Calculated properties

monoclinic KAuPSe2S [C2/m, No. 12]
functional: r²SCAN+rVV10
electron density of states mass: 0.66 m_e
effective density of conduction states at 300 K: 1.3e+19 per cm³
distance to the next conduction band: 0.54 eV
hole mass: 0.82 m_e
hole density of states mass: 1.6 m_e
effective density of valence states at 300 K: 5e+19 per cm³